Simulation summary

Crystal; Symmetry; Functional; Result
PbCdSeTe; #160; DFT (LDA); "unit cell volume (hexagonal axes, Z = 3) 322.3 Å³; volume per atom 26.86 Å³"
V (vanadium); #229; DFT (LDA); "volume of the conventional unit cell 25.05 Å³; number of atoms in the cell 2"
chalcopyrite copper indium diselenide; #122; DFT-PBEsol; "volume of the unit cell 386.2 Å³; number of atoms in the cell 16"
β-silver tetraiodomercurate; -; r²SCAN+rVV10; cell volume (Z = 2) 508.6 Å³
Ti2TaMo2; #166; DFT-r2SCAN; "unit cell volume (hexagonal axes) 246.3 Å³; number of formula units Z 3; volume per atom 16.42 Å³"
Ti4MoBi; C2/m; DFT-r2SCAN; unit cell volume (Z = 2) 213.0 Å³
Li2SnSTe2; #156; DFT-PBEsol; volume of the conventional unit cell (6 atoms) 136.8 Å³
CsRbMg2I6; #187; PET-MAD-S 1.6+D3(BJ) (machine-learned potential); unit cell volume (10 atoms) 393.9 Å³
LiAgB2O4; #4; r²SCAN+rVV10; "volume of the conventional unit cell 179.7 Å³; number of formula units Z 2"
Li2GaAlO4; C2/m; PET-OMat-S (machine-learned potential); "cell volume 139.5 Å³; number of atoms in the cell 16"
NiAs-type BiNi; -; SevenNet-l3i5 (machine-learned potential); "unit cell volume (4 atoms) 79.04 Å³; volume per atom 19.76 Å³"
NiCu5; C2/m; DFT-HSE06; "volume of the conventional unit cell 139.8 Å³; number of formula units Z 2; volume per atom 11.65 Å³"
Sm2Zr2O7; Fd-3m; DFT-r2SCAN; "cell volume V 1198 Å³; number of atoms in the cell 88; volume per atom 13.61 Å³"
LiSrAs; P4/nmm; DFT (LDA); "conventional cell volume 131.8 Å³; number of atoms in the cell 6"
Hf2Si2SeS; #99; rev-vdW-DF2; "unit cell volume 103.9 Å³; number of formula units Z 1"
TaW4C5; #194; DFT-r2SCAN; "cell volume V 210.6 Å³; number of atoms in the cell 20"
RbMgAgTe2; #119; DFT (LDA); volume of the unit cell (Z = 2) 291.6 Å³
Ba2AsS3Cl; Pnma; r²SCAN+rVV10; "volume of the unit cell 777.0 Å³; number of formula units Z 4"
GeIrO3; #2; DFT-r2SCAN; "volume of the conventional unit cell 617.4 Å³; number of formula units Z 12"
normal spinel magnesium orthostannate; #227; DFT-HSE06; cell volume (Z = 8) 628.9 Å³
Rb4ThPu3Se8; #166; r²SCAN+rVV10; unit cell volume (hexagonal axes, 48 atoms) 1544 Å³
Na2ZnSiO4 (sodium zinc orthosilicate); #7; DFT-HSE06; "cell volume 201.8 Å³; number of atoms in the cell 16"
Sr3V2MoGe3; Pmma; DFT-r2SCAN; "unit-cell volume 1700 Å³; number of atoms in the cell 72"
Eu3MnO6; R-3; r²SCAN+U; unit cell volume (hexagonal axes, 60 atoms) 850.8 Å³